DFT results

Task: estimate the r²SCAN with spin-orbit coupling result for LiAlTi₂N₄ (space group P2/m).
Answer: E_inv (r2SCAN, negative for inverted bands) 0.15 eV

Q: What does r²SCAN with spin-orbit coupling give for AgGaGe₂As₄ (space group I-4)?
A: The E_inv (r2SCAN, negative for inverted bands) is -0.23 eV.